Sc2C (discandium carbide) in P-3m1 by r2SCAN meta-GGA -> maximum local magnetic moment 0.10 μ_B, spontaneous magnetization 0.00 T, absolute spin polarisation at the Fermi level 0.00 %, energy by which FM order is favored over the best competing order -24 meV per magnetic atom
GaSeI in Pca21 by r2SCAN+rVV10 -> main component Vzz of the EFG tensor at Ga -3.45 ×10²¹ V/m², asymmetry parameter of the electric field gradient at Ga 0.13, absolute value of the nuclear quadrupole coupling constant of gallium 14.2 MHz, highest nuclear quadrupole resonance frequency of gallium 7.14 MHz, main component Vzz of the EFG tensor at Se -17.8 ×10²¹ V/m², asymmetry parameter of the electric field gradient at Se 0.17
Zr6Ni16Ge7 in Fm-3m by r2SCAN meta-GGA -> Drude plasma frequency 1.9 eV, vF,rms 0.20 ×10⁶ m/s, Allen–Dynes logarithmically averaged phonon energy 20 meV, α²F(ω)/ω-weighted RMS phonon energy 22 meV, electron-phonon coupling constant λ times mean square phonon energy 110 meV², phonon energy at which the cumulative electron-phonon coupling λ(ω) reaches half its total 21 meV
Nb3S5 in P1 by r2SCAN + spin-orbit coupling (remark: The undoped crystal's own electrons and holes change the coefficient by 10 μV/K or more up to 10²⁰ per cm³ at 300 K, up to 10²⁰ at 600 K and up to 10²¹ at 900 K, and the second set's often at heavier doping and lower temperature too. Those values hang on the overlap, and on giving electrons and holes the same relaxation time. r2SCAN can close a real gap. HSE06 gives these bands no gap) -> S (undoped, 300 K) 5 μV K⁻¹, S (undoped, 600 K) 23 μV K⁻¹, S (undoped, 900 K) 50 μV K⁻¹
CsTlSc2S4 in P-6m2 by r2SCAN meta-GGA -> theoretical direct gap Eg^dir 2.37 eV, theoretical E_gap with SO coupling 1.56 eV
Eu3Ge2As4 in P2_1/c by r2SCAN+rVV10 -> shortest Ge–As distance 2.42 Å, shortest Eu–As distance 3.03 Å
CsMgTiBr6 in C2 by r2SCAN+U+rVV10 -> average atomic basin volume of cesium from Bader analysis 39.4 Å3, average atomic basin volume of magnesium from Bader analysis 5.9 Å3, average atomic basin volume of titanium from Bader analysis 10.4 Å3, average atomic basin volume of bromine from Bader analysis 38.8 Å3
Zn2AuInTe4 (001) surface in I-42m by r2SCAN meta-GGA -> γ_surf 0.36 J/m^2
amorphous Ge0.19Si0.3Te0.14S0.37 by r2SCAN+rVV10 (remark: a learned potential made the glass) -> ρ 3.20 g/cm^3
ZnBe3Se4 in P-43m, V_Zn, at the chemical potential limit most favorable to the defect by r2SCAN with HSE06 band edges (remark: further charges may be stable) -> energy of formation for net charge +2 with the electron chemical potential at the VBM 1.93 eV, energy of formation for net charge 0 with the electron chemical potential at the VBM 2.23 eV, energy of formation for net charge -1 with the electron chemical potential at the VBM 2.50 eV, energy of formation for net charge -2 with the electron chemical potential at the VBM 3.90 eV
DyYV2O8 in I-4m2 by MACE-MPA-0 (machine-learned potential) -> arithmetic mean of the Voigt and Reuss shear moduli 48.11 GPa, Hill-averaged Young's modulus 128.8 GPa, highest phonon frequency at q = 0 for the cell used in the calculation 868.3 cm^-1, mixing energy relative to YVO4 and DyVO4 in the I41/amd structure -0.305 meV/atom, Voigt-Reuss-Hill Poisson ratio ν_VRH 0.339, polycrystalline longitudinal sound velocity 6.425 km s⁻¹
Rb2CaThO4 in P2/m, +3.6% equibiaxial strain in (010), other strain components zero by PET-OMat-S (machine-learned potential) -> energy difference ΔE with respect to the unstrained lattice 20.05 meV/atom, direction-averaged in-plane stress σip (positive for tension) 4.328 GPa
Pd3VTe4 in P-43m by r2SCAN+rVV10 -> average atomic basin volume of palladium from Bader analysis 22.2 Å3, average atomic basin volume of vanadium from Bader analysis 11.8 Å3, average atomic basin volume of tellurium from Bader analysis 33.3 Å3
Mg2OSe in Pmmn by Meep, on r2SCAN with the gap of HSE06 -> zone efficiency of a planar lens at 633 nm 41 %
Cu2CdSiTe2Se2 in Fmm2, V_Se, at the chemical potential limit most favorable to the defect by r2SCAN+rVV10 with HSE06 band edges -> energy of formation for net charge +2 with the electron chemical potential at the VBM 2.74 eV, energy of formation for net charge 0 with the electron chemical potential at the VBM 1.99 eV, energy of formation for net charge -2 with the electron chemical potential at the VBM 3.89 eV, energy of formation for net charge -3 with the electron chemical potential at the VBM 5.49 eV, energy of formation for net charge -4 with the electron chemical potential at the VBM 6.99 eV
Tl2O (dithallium oxide) in R-3m by revPBE+D3 -> formation energy from the elements -0.55 eV/atom [expt.: formation enthalpy -42.7 kcal/mol (298 K)]
TaMn3Rh4 in P4/mmm by r2SCAN meta-GGA -> ρλ product along the least favorable axis 52.1 ×10⁻¹⁶ Ω m², transport spin polarisation 44 %
double perovskite Sr2ZnUO6 by r2SCAN meta-GGA -> phonon contribution to the Helmholtz free energy (T = 50 K) 51 meV/atom, phonon contribution to the Helmholtz free energy (T = 100 K) 48 meV/atom, phonon contribution to the Helmholtz free energy (T = 200 K) 35 meV/atom, phonon contribution to the Helmholtz free energy (T = 298 K) 13 meV/atom, phonon contribution to the Helmholtz free energy (T = 600 K) -93 meV/atom, phonon contribution to the Helmholtz free energy (T = 1000 K) -292 meV/atom
KVCl3 in P6_3/mmc by r2SCAN+U+rVV10 -> hole effective mass mh* in the (001) plane 9.2 mₑ, hole effective mass along the c axis 7.6 mₑ
Tm2CdS4 in Fd-3m by DFT-LDA (remark: 4f levels left out) -> theoretical direct gap Eg^dir 0.86 eV [expt.: band gap 2.4 eV (spinel)]
LaAuO in P4/nmm by r2SCAN meta-GGA -> r2SCAN-calculated gap in the absence of spin-orbit effects 0.49 eV
Rb2NaAl6F21 in C2, Al_i by r2SCAN with HSE06 band edges (remark: By its imaginary polar vibration the perfect crystal would distort at 0 K, and these numbers are for the undistorted form) -> (+/0) thermodynamic transition level above the valence band edge 7.51 eV, (0/-) thermodynamic transition level below the conduction band edge 0.10 eV
CaAg2BiSb in P4/nmm by r2SCAN+rVV10 -> ρλ product along the least favorable axis 292 ×10⁻¹⁶ Ω m²
NiPt2 in I4/mmm by r2SCAN meta-GGA -> PDOS(EF) of nickel 3d orbitals per eV per atom of Ni 0.95, PDOS(EF) of platinum 5d orbitals per eV per atom of Pt 0.53